First-principles data

With PET-OMAD-S (machine-learned potential), we obtain for GaPtCaBa (space group #160) an elastic constant C44 of 5.33 GPa, a Poisson's ratio (Hill average) of 0.375, a longitudinal speed of sound in a polycrystal of 2.683 km/s, a transverse speed of sound in a polycrystal of 1.200 km/s and an elastic Debye temperature of 127.2 K.
Calculations on Au4SnSb (space group P4/mmm) with PET-OMat-S (machine-learned potential) yield an elastic constant C44 of 6.69 GPa, a Poisson's ratio (Hill average) of 0.433, a longitudinal speed of sound in a polycrystal of 2.823 km/s, a transverse speed of sound in a polycrystal of 0.969 km/s and an elastic Debye temperature of 119.4 K.